First-principles data

At the r2SCAN level, In4Au2La3 (No. 12) shows a ΔEf of -0.79 eV/atom.